{"formula": "tetragonal ClO4Sb2Y", "sg": "P4/mmm", "xc": "DFT-r2SCAN", "bulk modulus [GPa]": 85}